DFT results

Within the study of a defect (r²SCAN, along one configuration coordinate), $\mathrm{Tl_{Pb}}$ in Ti$_{3}$Zr$_{2}$Pb$_{5}$O$_{15}$ [Pmm2] is found to have a Huang-Rhys factor of the defect of 22.8.